DFT results

1. ScGeSe₃ (R-3, #148), light: lamp, lifetime: 1, gap: G0W0, bands: semilocal: G0W0 from r²SCAN, with r²SCAN's spin-orbit correction calculated absorber band gap in the cell 2.24 eV
2. ordered Ga₀.₇₅Al₀.₂₅P (I-42m, #121): HSE06, with r²SCAN's spin-orbit correction calculated absorber band gap in the cell 2.27 eV
3. Cu₂CdGeTe₂S₂ (C2, #5): HSE06, with r²SCAN's spin-orbit correction calculated absorber band gap in the cell 1.07 eV